DFT results

When full-Heusler Rh2MnSb (No. 225) is calculated with r2SCAN, the C_abs/V of a small sphere in water (400–700 nm) is 13 μm²/μm³ and the C_abs/V of a small sphere in water (700–1350 nm) is 11 μm²/μm³.

We ran r2SCAN on SrAu8Bi3 (No. 156) and found that its C_abs/V of a small sphere in water (400–700 nm) is 13 μm²/μm³ and its C_abs/V of a small sphere in water (700–1350 nm) is 3.4 μm²/μm³.

We ran r2SCAN on Mg3AgAu2 (No. 164) and found that its C_abs/V of a small sphere in water (400–700 nm) is 8.4 μm²/μm³ and its C_abs/V of a small sphere in water (700–1350 nm) is 2.5 μm²/μm³.

When Hf5Ga3B (P63/mcm) is calculated with r2SCAN, the C_abs/V of a small sphere in water (400–700 nm) is 16 μm²/μm³ and the C_abs/V of a small sphere in water (700–1350 nm) is 5.1 μm²/μm³.